DFT results

r2SCAN run on Pd₅Zn₂Si [Pbam] finished: unit cell volume = 225.2 Å³, number of formula units Z = 2, volume per atom = 14.08 Å³
PBEsol run on PdIn [R-3m] finished: unit cell volume (hexagonal axes, Z = 3) = 106.4 Å³, volume per atom = 17.74 Å³